DFT (r2SCAN) run on rhombohedral boron carbide finished: electronic band gap at 300 K from the r2SCAN meta-GGA = 1.52 eV [lab value: band gap = 2.09 eV (boron carbide, exact stoichiometry not stated; later revised value)]